Calculated properties

Au4Ti (space group Immm, no. 71); r²SCAN; absolute value of the spin moment μ_S at the Ti site (SOC included): 0.64 Bohr magnetons; net spin magnetisation including spin-orbit coupling: 0.79 μB per formula unit
NpO6Pb2Pt (space group C2/m, no. 12); r²SCAN; absolute value of the spin moment μ_S at the Np site (SOC included): 0.88 Bohr magnetons
Ti6NiSn2 (space group P-62m); r²SCAN; absolute value of the spin moment μ_S at the Ni site (SOC included): 0.22 Bohr magnetons
Br8In2NpSr (space group P2/m, no. 10); r²SCAN+U; absolute value of the spin moment μ_S at the Np site (SOC included): 2.87 Bohr magnetons
KRb2S4U (space group P2/m, no. 10); r²SCAN+rVV10; absolute value of the spin moment μ_S at the U site (SOC included): 1.07 Bohr magnetons
Br4I2Rb2Rh (space group Fmmm, no. 69); r²SCAN+rVV10; absolute value of the spin moment μ_S at the Rh site (SOC included): 0.18 Bohr magnetons; net spin magnetisation including spin-orbit coupling: 0.68 μB per formula unit
Cm2TeI2 (space group R-3m, no. 166); r²SCAN+rVV10; Cm-site μ_spin magnitude (incl. SO coupling): 6.70 Bohr magnetons
K4O12PaPu3 (space group Im-3m, no. 229); r²SCAN+U; absolute value of the spin moment μ_S at the Pu site (SOC included): 2.59 Bohr magnetons
CaMn2Sb2 (space group P-3m1, no. 164); r²SCAN+rVV10; absolute value of the spin moment μ_S at the Mn site (SOC included): 4.22 Bohr magnetons
pyrochlore Eu2O7Pb2; r²SCAN; absolute value of the spin moment μ_S at the Eu site (SOC included): 5.98 Bohr magnetons; net spin magnetisation including spin-orbit coupling: 11.95 μB per formula unit
La3Sc2Sn3 (space group P63/mcm); r²SCAN; absolute value of the spin moment μ_S at the La site (SOC included): 0.18 Bohr magnetons; absolute value of the spin moment μ_S at the Sc site (SOC included): 0.43 Bohr magnetons; net spin magnetisation including spin-orbit coupling: 2.76 μB per formula unit
6H-Ba3FeIr2O9; r²SCAN; absolute value of the spin moment μ_S at the Fe site (SOC included): 3.80 Bohr magnetons; absolute value of the spin moment μ_S at the Ir site (SOC included): 0.64 Bohr magnetons; net spin magnetisation including spin-orbit coupling: 7.60 μB per formula unit
Ni2Rh6Pt (space group C2/m); r²SCAN; absolute value of the spin moment μ_S at the Ni site (SOC included): 0.94 Bohr magnetons; absolute value of the spin moment μ_S at the Rh site (SOC included): 0.36 Bohr magnetons; absolute value of the spin moment μ_S at the Pt site (SOC included): 0.22 Bohr magnetons; net spin magnetisation including spin-orbit coupling: 4.05 μB per formula unit
Fr3O3Tc (space group P21/m, no. 11); r²SCAN+rVV10; absolute value of the spin moment μ_S at the Tc site (SOC included): 0.88 Bohr magnetons
FeLa5Pb3 (space group P63/mcm, no. 193); r²SCAN; absolute value of the spin moment μ_S at the La site (SOC included): 0.14 Bohr magnetons; absolute value of the spin moment μ_S at the Fe site (SOC included): 2.50 Bohr magnetons; net spin magnetisation including spin-orbit coupling: 1.02 μB per formula unit